When tetragonal Zn$_{11}$Sn [I4$_1$/amd, #141] is calculated with DFT (r2SCAN), the EFG tensor eigenvalue V$_{zz}$ for Sn is -5.39 ×10²¹ V/m² and the electric field gradient asymmetry η at the tin nucleus is 0.00. We ran DFT (r2SCAN) on monoclinic YAsO$_3$ [P2$_1$/m, #11] and found that its EFG tensor eigenvalue V$_{zz}$ for Y is 5.15 ×10²¹ V/m², its electric field gradient asymmetry η at the yttrium nucleus is 0.83, its EFG tensor eigenvalue V$_{zz}$ for As is -27.2 ×10²¹ V/m², its electric field gradient asymmetry η at the arsenic nucleus is 0.13, its As quadrupolar coupling magnitude is 204 MHz and its maximum arsenic nuclear quadrupole resonance (NQR) frequency is 102 MHz. We ran r2SCAN+rVV10 on monoclinic Pd(BF$_4$)F [C2/c, #15] and found that its EFG tensor eigenvalue V$_{zz}$ for B is -1.03 ×10²¹ V/m², its electric field gradient asymmetry η at the boron nucleus is 0.78, its B quadrupolar coupling magnitude is 1.01 MHz and its maximum boron nuclear quadrupole resonance (NQR) frequency is 0.554 MHz. We ran DFT (r2SCAN) on orthorhombic Sc$_4$FeGe$_8$ [Pmm2, #25] and found that its EFG tensor eigenvalue V$_{zz}$ for Fe is -2.44 ×10²¹ V/m² and its electric field gradient asymmetry η at the iron nucleus is 0.04. When tetragonal UOCl$_4$ [I4/m, #87] is calculated with r2SCAN+rVV10, the EFG tensor eigenvalue V$_{zz}$ for U is -13.0 ×10²¹ V/m², the electric field gradient asymmetry η at the uranium nucleus is 0.00, the EFG tensor eigenvalue V$_{zz}$ for O is 3.54 ×10²¹ V/m², the electric field gradient asymmetry η at the oxygen nucleus is 0.00, the O quadrupolar coupling magnitude is 2.19 MHz and the maximum oxygen nuclear quadrupole resonance (NQR) frequency is 0.658 MHz. We ran DFT (r2SCAN) on tetragonal ordered BaIn$_{0.5}$Ga$_{1.5}$Ge$_2$ [P$\bar{4}$m2, #115] and found that its EFG tensor eigenvalue V$_{zz}$ for Ba is 0.56 ×10²¹ V/m², its electric field gradient asymmetry η at the barium nucleus is 0.80, its Ba quadrupolar coupling magnitude is 3.20 MHz, its maximum barium nuclear quadrupole resonance (NQR) frequency is 1.76 MHz, its EFG tensor eigenvalue V$_{zz}$ for In is -5.38 ×10²¹ V/m² and its electric field gradient asymmetry η at the indium nucleus is 0.00. We ran r2SCAN+rVV10 on trigonal PtSeS [P3m1, #156] and found that its EFG tensor eigenvalue V$_{zz}$ for Se is -8.72 ×10²¹ V/m², its electric field gradient asymmetry η at the selenium nucleus is 0.00, its EFG tensor eigenvalue V$_{zz}$ for S is -5.36 ×10²¹ V/m², its electric field gradient asymmetry η at the sulfur nucleus is 0.00, its S quadrupolar coupling magnitude is 9.00 MHz and its maximum sulfur nuclear quadrupole resonance (NQR) frequency is 4.50 MHz. When Rh6B2P [C2/m] is calculated with DFT (r2SCAN), the EFG tensor eigenvalue V$_{zz}$ for B is 0.72 ×10²¹ V/m², the electric field gradient asymmetry η at the boron nucleus is 0.23, the B quadrupolar coupling magnitude is 0.709 MHz, the maximum boron nuclear quadrupole resonance (NQR) frequency is 0.357 MHz, the EFG tensor eigenvalue V$_{zz}$ for P is 4.48 ×10²¹ V/m² and the electric field gradient asymmetry η at the phosphorus nucleus is 0.07. We ran DFT (r2SCAN) on CaAmV2O8 [I-4m2] and found that its EFG tensor eigenvalue V$_{zz}$ for Ca is 1.68 ×10²¹ V/m², its electric field gradient asymmetry η at the calcium nucleus is 0.00, its Ca quadrupolar coupling magnitude is 1.66 MHz and its maximum calcium nuclear quadrupole resonance (NQR) frequency is 0.356 MHz. We ran DFT (r2SCAN) on monoclinic Co$_3$Ni$_2$Ir$_3$ [C2/m, #12] and found that its EFG tensor eigenvalue V$_{zz}$ for Ni is 1.13 ×10²¹ V/m², its Ni quadrupolar coupling magnitude is 4.44 MHz and its maximum nickel nuclear quadrupole resonance (NQR) frequency is 2.22 MHz. When monoclinic HfV$_2$F$_8$ [C2/m, #12] is calculated with r2SCAN+U, the EFG tensor eigenvalue V$_{zz}$ for Hf is 20.9 ×10²¹ V/m², the electric field gradient asymmetry η at the hafnium nucleus is 0.11, the Hf quadrupolar coupling magnitude is 1706 MHz, the maximum hafnium nuclear quadrupole resonance (NQR) frequency is 365 MHz, the EFG tensor eigenvalue V$_{zz}$ for V is 2.05 ×10²¹ V/m² and the electric field gradient asymmetry η at the vanadium nucleus is 0.35. When tetragonal ZnNi$_2$O$_4$ [I4$_1$/amd, #141] is calculated with r2SCAN+U, the EFG tensor eigenvalue V$_{zz}$ for Zn is -1.07 ×10²¹ V/m², the electric field gradient asymmetry η at the zinc nucleus is 0.00, the Zn quadrupolar coupling magnitude is 3.17 MHz, the maximum zinc nuclear quadrupole resonance (NQR) frequency is 0.951 MHz, the EFG tensor eigenvalue V$_{zz}$ for Ni is -4.75 ×10²¹ V/m² and the electric field gradient asymmetry η at the nickel nucleus is 0.28. When CaIrGa [Pnma] is calculated with DFT (r2SCAN), the EFG tensor eigenvalue V$_{zz}$ for Ca is -1.37 ×10²¹ V/m², the electric field gradient asymmetry η at the calcium nucleus is 0.70, the Ca quadrupolar coupling magnitude is 1.35 MHz, the maximum calcium nuclear quadrupole resonance (NQR) frequency is 0.275 MHz, the EFG tensor eigenvalue V$_{zz}$ for Ga is 4.92 ×10²¹ V/m² and the electric field gradient asymmetry η at the gallium nucleus is 0.47. We ran DFT (r2SCAN) on hexagonal CaPd$_2$Cu$_3$ [P6/mmm, #191] and found that its EFG tensor eigenvalue V$_{zz}$ for Ca is 4.00 ×10²¹ V/m², its electric field gradient asymmetry η at the calcium nucleus is 0.00, its Ca quadrupolar coupling magnitude is 3.95 MHz, its maximum calcium nuclear quadrupole resonance (NQR) frequency is 0.846 MHz, its EFG tensor eigenvalue V$_{zz}$ for Pd is -4.54 ×10²¹ V/m² and its electric field gradient asymmetry η at the palladium nucleus is 0.00. We ran DFT (r2SCAN) on orthorhombic Ta$_2$NiSi [Amm2, #38] and found that its EFG tensor eigenvalue V$_{zz}$ for Ni is 1.48 ×10²¹ V/m², its electric field gradient asymmetry η at the nickel nucleus is 0.05, its Ni quadrupolar coupling magnitude is 5.79 MHz, its maximum nickel nuclear quadrupole resonance (NQR) frequency is 2.90 MHz, its EFG tensor eigenvalue V$_{zz}$ for Si is 1.19 ×10²¹ V/m² and its electric field gradient asymmetry η at the silicon nucleus is 0.57. When monoclinic K$_3$NbO(PO$_4$)$_2$ [P2$_1$/c, #14] is calculated with DFT (r2SCAN), the EFG tensor eigenvalue V$_{zz}$ for Nb is 1.58 ×10²¹ V/m², the electric field gradient asymmetry η at the niobium nucleus is 0.65, the Nb quadrupolar coupling magnitude is 12.2 MHz and the maximum niobium nuclear quadrupole resonance (NQR) frequency is 1.97 MHz.